{"formula": "Co1 Hf2 Ni3 Si4", "sg": "C222", "xc": "r2SCAN+rVV10", "remark": "another spin order may be lower", "total spin moment [μB per formula unit]": 1.37}
{"formula": "ErNi2Ge2", "sg": "I4/mmm", "xc": "r2SCAN meta-GGA", "remark": "4f moments left out", "total magnetic moment [μB/formula unit]": 0.00}
{"formula": "Sr2ScAsO6", "sg": "Fm-3m", "xc": "r2SCAN meta-GGA", "total magnetic moment [μB per formula unit]": 0.00}
{"formula": "Ca1 Rh1", "sg": "Pm-3m", "xc": "r2SCAN+rVV10", "net magnetic moment per f.u. [μB]": 0.00}
{"formula": "Cr1 In1 O2", "sg": "R-3m", "xc": "DFT (PBEsol)", "remark": "other calculations of this phase find no net moment", "total spin moment per formula unit [μB]": 2.87}
{"formula": "Be1 Re1 Ta1", "sg": "Cmcm", "xc": "r2SCAN meta-GGA", "net magnetisation [μB per formula unit]": 0.00}
{"formula": "Ge1 O9 Sr3 V2", "sg": "P-3m1", "xc": "r2SCAN meta-GGA", "magnetic moment [μB per formula unit]": 2.00}
{"formula": "kapellasite (Cu3Zn(OH)6Cl2)", "xc": "r2SCAN+rVV10", "net magnetic moment [μB/formula unit]": 3.00}